Calculated properties

[r2SCAN+rVV10] Hg3BeSe4 (I-42m), interstitial Cu: volume occupied by a single inserted Cu atom = 19.1 Å³, net spin moment change of the simulation cell after inserting one copper atom = 0.00 μB